Au2Ba8InPd in P2/m was studied in r2SCAN, where its mean Bader charge (Ba) equals 0.93 e, its mean Bader charge (Pd) equals -1.81 e, its mean Bader charge (Au) equals -1.78 e and its mean Bader charge (In) equals -2.10 e.

Within r2SCAN, Au3Cu2In in Cmmm is found to have a nearest neighbours (Cu–Au) of 2.64 Å and a nearest neighbours (Au–In) of 2.81 Å.